Computed values

## zirconium vanadium ruthenium boride Zr2VRu5B2 (space group P4/mbm)
r²SCAN results
nearest neighbours (Ru–B): 2.22 Å
nearest neighbours (V–Ru): 2.59 Å
nearest neighbours (Zr–B): 2.65 Å

## wolframite-type InVO4 (space group P2/c)
r²SCAN results
electron Frohlich coupling: 3.39
electron polaron binding: 232 meV
electron polaron mass: 6.9 m_e
hole Frohlich coupling: 2.50
hole polaron binding: 168 meV

## Li2SnTeO6 (space group Pnn2)
r²SCAN+rVV10 results
bulk modulus: 114 GPa

## intermetallic CoPd2Al3 (space group P4/mmm)
r²SCAN+SOC results
orbital moments (spins along a, Co): 0.037 μB